Computed values

YbHCl(0 0 1) [P4/nmm, no. 129], Cl termination above Yb | DFT (r2SCAN) | outer atoms move out from slab middle (Cl) 0.08 Å
Cu2Mg6La [P4/mmm, no. 123] | DFT (r2SCAN) | electrons per atom (filled shells, La 5d) 2.5 | band centre from the Fermi level (filled shells, La 5d) -1.74 eV | electrons per atom (filled shells, La 4f) 0.1 | band centre from the Fermi level (filled shells, La 4f) -1.39 eV | electrons per atom (filled shells, Cu 3d) 9.8 | band centre from the Fermi level (filled shells, Cu 3d) -3.02 eV
V2K4S7 [C2/m, no. 12] | r2SCAN+rVV10 shifted to the HSE06 gap | refractive index at long wavelengths 2.38 | electronic permittivity 5.68 | refractive index at 589 nm 3.34 | birefringence at long wavelengths 0.156 | birefringence at 589 nm 1.420 | onset of direct absorption at 1 per μm 1.85 eV
Cu2LiKCl4 [I222, no. 23] | r2SCAN with spin–orbit coupling | r2SCAN gap with the coupling 2.38 eV
InBi3O6 [R-3, no. 148], iron substituting for indium, 3a (0, 0, 0), allowed μi giving the lowest defect ΔHf | r2SCAN with HSE06 band edges (remark: further charges may be stable) | formation energy with Fermi level at valence band top (charge +2) -1.85 eV | formation energy with Fermi level at valence band top (charge -1) 2.51 eV | formation energy with Fermi level at valence band top (charge -2) 6.01 eV
CuLaTeS [R-3m, no. 166] | r2SCAN+rVV10 shifted to the HSE06 gap | refractive index at long wavelengths 2.86 | electronic permittivity 8.18 | refractive index at 589 nm 3.29 | birefringence at long wavelengths 0.061 | birefringence at 589 nm 0.196 | onset of direct absorption at 1 per μm 2.19 eV
MgCaSi2O6 [C2/c, no. 15], aluminum substituting for magnesium | hybrid DFT (HSE06) | transition level above valence band (+1/-1) 5.44 eV | transition level below conduction band (+1/-1) 1.07 eV
C18H17NO4 [P2_1, no. 4] | r2SCAN+rVV10 | nearest neighbours (C–H) 1.08 Å | nearest neighbours (C–O) 1.21 Å | nearest neighbours (C–C) 1.35 Å | nearest neighbours (C–N) 1.39 Å
Hf4Ga3Al [Pmm2] | DFT (r2SCAN) | colour CIELAB (L*) 71 | colour CIELAB (a*) 3 | colour CIELAB (b*) 5 | colour CIELAB (C*) 6
langasite-type NbAl3Sr3Si2O14, T = 300 K | DFT (r2SCAN) | cubic forces at classical thermal displacements percent of harmonic 14 | four phonon percent of heat carrying phonons scattering 12 | tunnelling percent of conductivity 21
AgRh2Sc3 [P4/mmm, no. 123] | DFT (r2SCAN) | elastic constant (C11) 189 GPa | elastic constant (C12) 88.4 GPa | elastic constant (C13) 91.8 GPa | elastic constant (C33) 157 GPa | elastic constant (C44) 49.3 GPa | elastic constant (C66) 40.2 GPa
AlCaLa2 [P4mm, no. 99] | DFT (r2SCAN) | resistivity times mean free path, ρλ (along c) 54.56 10⁻¹⁶ Ω m²
B4P2AsSb [P3m1, no. 156] | DFT (r2SCAN) | volume 13.7 Å³ per atom
ZnRuY3 [Fmmm, no. 69] | DFT (r2SCAN) | quadrupole coupling size (Zn) 0.863 MHz | highest NQR line (Zn) 0.233 MHz
RuTl3Br2F6 [C2/m, no. 12] | DFT (r2SCAN) | mean Bader basin volume (Tl) 32.4 Å³ | mean Bader basin volume (Ru) 9.6 Å³ | mean Bader basin volume (Br) 38.9 Å³ | mean Bader basin volume (F) 16.9 Å³
Sc2PSe [Pmmn, no. 59], +1.5% equibiaxial strain in (001), other strain components zero | optPBE-vdW | density of states within about 0.2 eV of the Fermi level 0.393 states/eV per atom | energy relative to the unstrained cell 5.636 meV/atom | mean in-plane stress, positive in tension 3.012 GPa
Ti3C2As [P6_3/mmc, no. 194], -1% biaxial strain parallel to (10-10) | hybrid DFT (HSE06) | calculated band gap 0.00 eV
Ni5ZrO4(BO3)2 [Pmc21] | r2SCAN+U (remark: the magnetic order is undecided) | largest atomic moment 1.67 μB | magnetisation 0.13 T | lead of parallel spins over the best other order -18 meV per magnetic atom
In3CrS6 [R3] | r2SCAN and PBEsol+U | largest longitudinal e 0.29 C/m² | largest longitudinal d 2.6 pC/N | largest shear d 4.3 pC/N | size of hydrostatic d 1.9 pC/N | largest longitudinal g 13.6 mV m/N | largest thickness coupling k2 0.3 %
Cmc21 Ca3Ti2O7(100) on R-3m SmSI(0001) | r2SCAN+rVV10 with HSE06 band edges (remark: 4f levels left out) | valence offset (film less substrate) 1.16 eV | conduction offset (film less substrate) 2.02 eV
Al8GaZn2 [C2/m, no. 12] | DFT (r2SCAN) | permittivity at 633 nm (ε1) -49 | permittivity at 633 nm (ε2) 40
LuSiO [R-3m] | MACE-MPA-0 (machine-learned potential) (remark: without LO-TO splitting) | highest zone-center phonon 458 cm⁻¹
In in place of Ge at the interface of NiGe(101) on Ge(111), 1.79×10¹⁴ per cm² | hybrid DFT (HSE06) (remark: a coarse k-mesh; an idealized interface; the same calculation in r2SCAN failed its lab check) | shift of the electron barrier (doped less clean) 0.11 eV
Sn5AgSr2 [I4mm, no. 107] | DFT (r2SCAN) | plasma frequency 4.24 eV | rms Fermi velocity 6.88 ×10⁵ m/s | resistivity times mean free path 20.1 ×10⁻¹⁶ Ω m² | lowest plasma frequency 2.42 eV | highest plasma frequency 4.91 eV | resistivity times mean free path along best axis 15.4 ×10⁻¹⁶ Ω m²
Mg2CdO3 [P3m1, no. 156] | r2SCAN+D3(BJ) | mean electronic relative permittivity 3.557 | long-wavelength refractive index (mean over directions) 1.886
glassy Zr18.18Al18.18O63.64 (at.%), silicon substituting for oxygen | hybrid DFT (HSE06) (remark: this method failed its lab check; a learned potential made the glass) | standard deviation over sites of the transition level above valence band (+2/+1) 0.27 eV | standard deviation over sites of the transition level above valence band (+1/0) 0.36 eV | standard deviation over sites of the transition level above valence band (0/-1) 0.10 eV | standard deviation over sites of the transition level above valence band (-1/-2) 0.76 eV | standard deviation over sites of the transition level above valence band (+2/0) 0.21 eV | standard deviation over sites of the transition level above valence band (0/-2) 0.43 eV
SnScY [P4/nmm, no. 129] | DFT (r2SCAN) | absorption of a small sphere in water (400 to 700 nm) 19 μm²/μm³ | absorption of a small sphere in water (700 to 1350 nm) 4.6 μm²/μm³
CsCdAsSe3 [P21/c] | r2SCAN+rVV10 | electron density of states mass 5.3 m_e | effective density of conduction states at 300 K 3e+20 per cm³ | distance to the next conduction band 0.00 eV | hole mass 2.2 m_e | hole density of states mass 3.9 m_e | effective density of valence states at 300 K 1.9e+20 per cm³
SnAu2Sb [Pmmm, no. 47] | DFT (r2SCAN) | field gradient Vzz (Sn) 1.67 ×10²¹ V/m² | field gradient's asymmetry (Sn) 0.38 | field gradient Vzz (Sb) 3.26 ×10²¹ V/m² | field gradient's asymmetry (Sb) 0.37 | quadrupole coupling size (Sb) 42.8 MHz | highest NQR line (Sb) 12.5 MHz
CaPb4S5 [I4/m], neutral Ca-on-Pb antisite, 40-atom cell, from the pure elements | hybrid DFT (HSE06) (remark: doubtful: it includes the strain energy of another functional's geometry) | formation energy -3.41 eV
MoK2OS3 [Pnma, no. 62] | r2SCAN+rVV10 | field gradient Vzz (Mo) -2.73 ×10²¹ V/m² | field gradient's asymmetry (Mo) 0.59 | quadrupole coupling size (Mo) 1.45 MHz | highest NQR line (Mo) 0.411 MHz | field gradient Vzz (O) -0.085 ×10²¹ V/m² | field gradient's asymmetry (O) 0.12
SnBaF4 [P4/nmm, no. 129], indium substituting for tin, in the growth environment that most promotes this defect | r2SCAN+rVV10 with HSE06 band edges | formation energy with Fermi level at valence band top (charge +1) -1.60 eV | formation energy with Fermi level at valence band top (charge 0) 1.31 eV | formation energy with Fermi level at valence band top (charge -1) 3.29 eV